Simulation summary

Mo2VSe6 (space group Cm)
functional: PBEsol+DMFT
maximum long-time d-shell magnetic moment in the paramagnetic phase: 0.405 μ_B
maximum equal-time d-shell moment: 1.849 μ_B

Sr2FeTaO6 (space group P4/mmm), (001) biaxial strain, ε∥ = +3%, ε⊥ = 0
functional: PBEsol+DMFT
maximum long-time d-shell magnetic moment in the paramagnetic phase: 4.669 μ_B
maximum equal-time d-shell moment: 4.701 μ_B